Simulation summary

r2SCAN+U gives FeCoF4 (space group Pnc2) an effective mass of holes in the a direction of 18 mₑ.
OFR2 gives A15 AuTa3 (space group Pm-3n) a density of states within about 0.4 eV of the Fermi energy of 1.111 states/eV per atom.
r2SCAN+rVV10 predicts that Rb6BrF5 (space group C2/m) has an energy above the convex hull of 56 meV atom⁻¹, a cohesive energy per atom of 3.61 eV/atom and a ρ_calc of 3.85 g/cm³.
r2SCAN+rVV10 shifted to the HSE06 gap gives NH4ScF4 (space group Pnma) a static index of refraction (electronic only) of 1.43, a high-frequency relative permittivity of 2.05, a n(589 nm) of 1.44, a long-wavelength refractive-index anisotropy of 0.028, a Δn at 589 nm of 0.029 and a νd of 86.
Boltzmann equation in PET-MAD, on a structure that the potential relaxed and DFT didn't gives GaAl3N4 (space group P-4m2) (temperature: 300, grain: 20) an average lattice thermal conductivity at room temperature from the Boltzmann transport equation with a machine-learned potential of 122.30 W/m·K, a BTE-calculated κ_latt in the direction of easiest heat flow at room temperature (ML interatomic potential) of 144.72 W/m·K, a smallest principal value of the MLIP-based BTE lattice thermal conductivity tensor at room temperature of 77.44 W/m·K, a MLIP-based Boltzmann-transport lattice thermal conductivity anisotropy (highest/lowest direction) at room temperature of 1.87, an average isotopically pure lattice thermal conductivity at room temperature (BTE, machine-learning potential) of 127.07 W/m·K and a mean ratio of phonon linewidth to phonon frequency at room temperature from the Boltzmann equation with MLIP force constants of 0.20 %.
r2SCAN+rVV10 predicts that PdTe4 (space group P-3m1) (no spin) has a formation enthalpy of -0.17 eV/atom.
r2SCAN+rVV10 predicts that GaPd2Ba (space group Pmmn) has a ρ_calc of 7.52 g/cm³, an energy above the lowest-energy combination of other phases of 8 meV atom⁻¹, a cohesive energy per atom of 4.25 eV/atom and a N(EF) of 0.32 per eV per atom.
r²SCAN predicts that Ga2AgPd8 (space group C2/m) has a bulk modulus B0 of 160 GPa.
r²SCAN predicts that Ru2NiMo (space group P4/mmm) has a Mo-site Vzz of -1.03 ×10²¹ V/m², a molybdenum electric field gradient (EFG) asymmetry parameter of 0.00, an abs(CQ) for Mo of 0.548 MHz, a highest ν_NQR(Mo) of 0.165 MHz, a Ni-site Vzz of -0.26 ×10²¹ V/m² and a nickel electric field gradient (EFG) asymmetry parameter of 0.00.
PBEsol+DMFT gives TaMo2WO8 (space group P2/m) (+2.25% [100]/[001] shear strain) a largest lasting magnetic moment of any d shell in the paramagnetic regime of 0.544 μB, a max. instantaneous d moment of 1.756 μB and a quasiparticle mass enhancement factor m*/mb of 1.472.
HISS gives BaPdGa (space group P21/c) a density of states within about 0.4 eV of the Fermi energy of 0.508 states/eV per atom.
LDA gives WCo2GeSi2 (space group P4mm) an atomic volume of 11.8 Å3/atom.
vdW-DF-C09 predicts that Ir substituting for Ge in half-Heusler TiPtGe (space group F-43m) (1 in 8) (remark: doubtful: the moment doesn't fit the electron count, so bands are partly filled on this k-mesh) has a total magnetization of the cell of 0.553 μB and a highest spin moment of any atom of 0.212 μB.
r²SCAN gives a dilute Mo solute in Ti4BN2 (space group Cmcm) a solution enthalpy ΔH_sol of molybdenum of 0.49 eV, a ΔH_sol(Mo) at saturation of 0.60 eV and a relaxation volume of the Mo solute of -1.0 Å^3.
r2SCAN+U gives Mn2YSrO6 (space group Pmn21) an unscreened plasma frequency of 2.76 eV, an rms band velocity at the Fermi level of 4.85 ×10⁵ m/s, a ρλ of 33.1 ×10⁻¹⁶ Ω m², a minimum plasma frequency of 2.43 eV, a highest plasma frequency ωp in any direction of 2.94 eV and a product of resistivity and electron mean free path along the most favourable axis of 29.7 ×10⁻¹⁶ Ω m².
r2SCAN+rVV10 gives Sr3SeS2 (space group P-3m1) (at 300 K) a cubic anharmonic force as a percentage of the harmonic force at classical thermal displacements of 18, a % of heat-carrying phonon scattering from 4ph processes of 9 and a percentage of lattice thermal conductivity from wave-like tunnelling of 1.
the Bethe-Salpeter equation (on r2SCAN's bands) predicts that LiMg4Ru2H13 (space group P63/mmc) has a BSE binding energy of the lowest singlet exciton of 0.770 eV, a singlet–triplet exchange splitting of the lowest exciton of 177.5 meV and an E(first non-dark singlet) − E(S1) of 138 meV.
r2SCAN+rVV10 predicts that the (100) TlLiBr4 surface (space group P21/c) has a surface energy γ of 0.18 J/m2.
r2SCAN+U predicts that WYO4 (space group C2) has an antiferromagnetic ordering temperature of 15 K, a TMF of 31 K, a Weiss constant θ of -31 K, an energy span of the magnon dispersion of 8.6 meV, a maximum magnon velocity of 5.7 km/s and a lowest magnon propagation speed of 1.2 km/s.
r²SCAN gives Au4AgMg2Sr (space group R-3m) a G of 18.0 GPa, an elastic modulus of 49.4 GPa, a Poisson's coefficient ν of 0.37, a ρ_calc of 10 g/cm³, a hydrostatic bulk modulus of 61.2 GPa and a universal anisotropy factor AU of 3.3.
r²SCAN predicts that the (10-14) surface of BaSr7Al12O24Se2 (space group R3m) has a surface energy γ of 1.32 J/m2.
GGA-PBEsol predicts that GaB2As3 (space group I-4m2) has a softest optical mode frequency at q = 0 (negative if unstable) of 93.56 1/cm, a direction-averaged lattice contribution to the thermal conductivity at room temperature of 57.23 W/m·K, a κL (⊥ c, 300 K) of 68.20 W/m·K and an isotopically pure lattice thermal conductivity κ_pure at room temperature, averaged over x, y and z of 59.96 W/m·K.
r²SCAN predicts that Ce4Pt3GeIn2 (space group Amm2) (remark: without LO-TO splitting) has a maximum zone-center phonon frequency (no LO-TO splitting) of 184 1/cm.
r²SCAN gives InLaF6 (space group Fm-3m) an atomic volume of 21.4 Å3/atom.